When BaSnSi3O9 (space group P-6c2) (at 600 K) is calculated with DFT (r2SCAN), the lattice thermal conductivity is 1.9 W/(m K), the isotopically pure lattice thermal conductivity is 1.9 W/(m K), the lattice thermal conductivity in 100 nm grains is 1.6 W/(m K), the lattice thermal diffusivity is 0.74 mm²/s, the isochoric heat capacity is 2.58 MJ/(m³ K) and the heat capacity weighted anharmonic linewidth percent of frequency is 3.7.
When KNdGeS4 (space group P21) is calculated with r²SCAN+rVV10 and r²SCAN, the electron Frohlich coupling is 2.91, the electron polaron binding is 85 meV, the hole Frohlich coupling is 2.81, the hole polaron binding is 84 meV and the mean longitudinal polar phonon is 28 meV.
When Sr$_2$Pd$_4$Sb$_3$As (space group P-4m2, No. 115) is calculated with DFT (r2SCAN), the electrons per atom (filled shells, As 4s) is 1.8, the band centre from the Fermi level (filled shells, As 4s) is -10.87 eV, the electrons per atom (filled shells, As 4p) is 3.7 and the band centre from the Fermi level (filled shells, As 4p) is -3.36 eV.
We ran DFT (r2SCAN) on Hf$_2$TaV$_3$N$_6$ (space group R32, No. 155) and found that its energy of formation is -1.31 eV/atom.
When Zr$_5$Si$_3$O (space group P6$_3$/mcm, No. 193) is calculated with DFT (r2SCAN), the shear modulus is 105 GPa and the Young's modulus is 257 GPa.
When KNaC$_2$ (space group Pnma, No. 62) is calculated with DFT (r2SCAN), the highest polar longitudinal frequency is 1891 cm-1.
When ZnCrO(PO$_4$) (space group C2/c, No. 15) is calculated with r²SCAN+U shifted to the HSE06 gap, the refractive index at 589 nm (perpendicular to the bc plane) is 1.76, the refractive index at 589 nm (along b) is 1.85 and the refractive index at 589 nm (along c) is 1.90.
When SnICl (space group Pnma, No. 62) is calculated with r²SCAN+rVV10, the rms displacement along one axis at 0 K (Sn) is 0.051 Å, the rms displacement along one axis at 0 K (I) is 0.047 Å and the rms displacement along one axis at 0 K (Cl) is 0.062 Å.